DFT results

[r2SCAN meta-GGA] tetragonal AsB2Rh5Sc2 (space group P4/mbm, tetragonal): energy above the ground-state hull = 0.0 meV per atom, cohesive energy = 5.93 eV atom⁻¹, D(EF) = 0.24 per eV per atom, γ_bare = 5.8 mJ/(mol K²), D_calc = 8.78 g cm⁻³